Simulation summary

Within r2SCAN+rVV10, rhombohedral Nd3DyS6 in R-3 is found to have a mean atomic volume of 27.6 Å³ per atom.